Calculated properties

| Compound | Symmetry | Case | Method | Remark | Result | measured |
|---|---|---|---|---|---|---|
| Mg₂Pd₈P | P4/mmm | - | r²SCAN | - | bulk resistivity times mean free path along the axis where the product is largest 14.4 ×10⁻¹⁶ Ω m² | - |
| Hf₃AlC | Cmcm | (011) facet | r²SCAN | - | surface energy γ 2.1 J/m^2 | - |
| LaMg₂Sb₂ | Cmcm | - | r2SCAN+rVV10 | - | enthalpy of formation -0.7 eV per atom | - |
| Cu3Si | Pm-3m | - | PBEsol | - | modulus of rigidity (G) 66 GPa; modulus of elasticity 174 GPa | - |
| BaSnSb₂ | I4/mcm | - | r2SCAN+rVV10 | - | CIELAB lightness 73; CIE 1976 a* coordinate 2; b* value -1; C*ab 2 | - |
| MgHg₃Se₄ | I-42m | - | HSE06 with spin–orbit coupling | - | Seebeck coefficient along a at zero doping and T = 600 K -458 uV/K; Seebeck coefficient along a at zero doping and T = 900 K -299 uV/K; thermopower S (undoped, c direction, 600 K) -451 uV/K; thermopower S (undoped, c direction, 900 K) -294 uV/K | - |
| YAu₂Si₂ | I4/mmm | - | r²SCAN | - | electronic density of states N(EF) with SO coupling 0.23 per eV per atom | - |
| CsInP₂Se₇ | C2 | - | r2SCAN+rVV10 shifted to the HSE06 gap | - | refractive index n (λ → ∞) 2.47; electronic dielectric constant 6.08; n at 589 nm 2.72; static electronic birefringence 0.110; birefringence at a wavelength of 589 nm 0.209; photon energy at which the direct absorption coefficient reaches 1 μm⁻¹ 2.51 eV | - |
| Ca₆InGaO₂ | Fm-3m | at 4 GPa | vdW-DF-C09 | without LO-TO splitting | highest optical phonon frequency at Γ 376 cm⁻¹ | - |
| Dy₃TmS₆ | R-3 | - | r2SCAN+rVV10 | - | enthalpy of formation -2.4 eV per atom | - |
| Hf₂Zr₂MoC₅ | R3m | neutral carbon vacancy (VC) (site 4 of 5), 30-atom simulation cell, with respect to the elemental phases | PET-MAD-S 1.6 (machine-learned potential) | - | energy of formation -0.4 eV | - |
| Hg₃ZrO₂F₆ | P-3m1 | - | r2SCAN+rVV10 | - | enthalpy of formation -2.3 eV per atom | - |
| Sr₂NpTiO₆ | C2/m | - | r²SCAN | - | effective mass of holes in the b direction 5.3 m_e; effective mass of holes at 19° to the ab-plane normal 8.1 m_e | - |
| MnCr₂SbO₈ | Cmmm | - | r2SCAN+U | - | NN Mn–O separation 1.90 Å; NN Cr–O separation 1.91 Å; NN Sb–O separation 1.95 Å | - |
| Ni2Zn | P-3m1 | - | r²SCAN | - | total magnetic moment per atom 0.0 μB per atom | - |
| Zr₃Ti₃CoAs₂ | P-62m | - | r²SCAN | - | number of electrons in occupied 4d states per Zr atom 3.2; occupied Zr 4d band center relative to the Fermi level -1.99 eV; number of electrons in occupied 3d states per Ti atom 2.9; occupied Ti 3d band center relative to the Fermi level -1.40 eV; number of electrons in occupied 3d states per Co atom 7.8; occupied Co 3d band center relative to the Fermi level -2.11 eV | - |
| hexagonal Sm₂O₃ | P-3m1 | - | r²SCAN | - | average self-force constant of Sm 242 N/m; average self-force constant of O 156 N/m | - |
| Cs₃Lu₂Cl₉ | R-3c | - | r2SCAN+rVV10 | - | electron effective mass in the ab plane 7.5 m_e; conduction-band effective mass along c 1.6 m_e | - |
| MgCd₂Se₂Te | Cm | - | vdW-DF-cx | - | calculated energy band gap 1.1 eV | - |
| Ba₂BiTaS₆ | C2/m | - | r2SCAN+rVV10 | - | crystal density 5.50 g/cc | - |
| Sr₈As₅H | I-4 | - | r2SCAN+rVV10 | - | formation energy relative to the convex hull 44 meV/atom; cohesive energy per atom 3.64 eV per atom; crystal density 4.33 g/cc | - |
| W₅Se₆Te₄ | P-3m1 | lattice fixed to that of Pt₅Se₆Te₄ | EV93 | - | density of states N(E) averaged over approximately EF ± 0.4 eV 0.929 states/eV per atom | - |
| La₆TiGe₂S₁₄ | P3 | - | r²SCAN | - | number of electrons in occupied 5d states per La atom 1.7; number of electrons in occupied 4f states per La atom 0.2; occupied La 4f band center relative to the valence band maximum -2.85 eV; number of electrons in occupied 3d states per Ti atom 2.7; occupied Ti 3d band center relative to the valence band maximum -1.70 eV; number of electrons in occupied 4s states per Ge atom 1.1 | - |
| LiAu₃ZrTe₄ | P-43m | - | r2SCAN+rVV10 shifted to the HSE06 gap | - | direct-transition absorption coefficient α(589 nm) 6.3 per μm; ideal PCE at 0.5 μm absorber thickness (direct transitions only) 28.2 % | - |
| Y2CuSn4 | Amm2 | - | r²SCAN | - | unscreened Drude ħω_p 3.65 eV; minimum unscreened plasma energy over polarizations 2.39 eV; lowest plasmon frequency 13.54 eV; solar absorptance of an opaque sample 41 %; luminous transmittance of a 10 nm thick film 20 %; bandwidth of hyperbolic dispersion 0.00 eV | - |
| GdGa | Cmcm | (001) facet, outermost layer GdGa, subsurface GdGa | r²SCAN | - | surface energy γ 1.3 J/m^2 | - |
| spinel ZnAl₂Se₄ | - | - | r²SCAN | - | formation energy relative to the convex hull 42 meV/atom; cohesive energy per atom 3.63 eV per atom; crystal density 4.87 g/cc | density = 4.84 g/cm³ (spinel, high-pressure phase, made at 4.5 GPa and 400 C, X-ray density) |
| SrTaO₂N | Cc | - | r²SCAN | without LO-TO splitting | highest optical phonon frequency at Γ 987 cm⁻¹ | - |
| TiW2Mn | P4/nmm | - | r²SCAN | doubtful: it includes the strain energy of another functional's geometry | enthalpy of formation 0.0 eV per atom | - |
| CaFeCoB2 | I-4m2 | - | r²SCAN | - | Vzz at the Co nucleus 4.42 ×10²¹ V/m²; Co-site field-gradient asymmetry parameter 0.14; Co quadrupolar coupling constant CQ (absolute value) 44.9 MHz; Co NQR frequency ν_NQR (highest line) 9.60 MHz; Vzz at the B nucleus 1.45 ×10²¹ V/m²; B-site field-gradient asymmetry parameter 0.21 | - |
| FeCuAl | P4/nmm | (103) facet | r²SCAN | - | WF 4.8 eV | - |
| Rb₂NaTlP₂ | Ibam | - | r2SCAN+rVV10 | - | V/N 29 Å3/atom | - |